formula; space group; functional; result
Zn4CdS4Se; I-4; HSE06; "unit cell volume 432.0 Å³; number of formula units Z 2"
Rb4Pd2AsP3; Pm; PBEsol; "volume of the unit cell 284.8 Å³; number of formula units Z 1"
Nb4Pt; Fmmm; MS-PBEl; unit cell volume (Z = 4) 343.7 Å³
InSn; P63/mmc; MACE-MPA-0 (machine-learned potential); "volume of the conventional unit cell 118.8 Å³; number of atoms in the cell 4"
PtAg; Pm; RPBE; "unit-cell volume 102.1 Å³; number of atoms in the cell 6; volume per atom 17.01 Å³"
SrPtAl4Si2; P4/mmm; r²SCAN; "unit cell volume 148.6 Å³; number of formula units Z 1; volume per atom 18.58 Å³"
C12H12Br4CuN2; P-1; rVV10; unit cell volume (31 atoms) 378.5 Å³
CdSbP; C2; PET-MAD-S 1.6 (machine-learned potential); "conventional cell volume (12 atoms) 324.6 Å³; volume per atom 27.05 Å³"
Li3Bi; P63/mmc; PBEsol; "volume of the unit cell (Z = 2) 167.6 Å³; volume per atom 20.95 Å³"
Pb3Hg2Se2Te3; Immm; r²SCAN; "unit-cell volume 607.8 Å³; number of formula units Z 2"
Ni4GeS8; F-43m; PET-OMat-S (machine-learned potential); unit cell volume (52 atoms) 912.3 Å³
CsBF4; F-43m; r2SCAN0; cell volume V (Z = 4) 445.9 Å³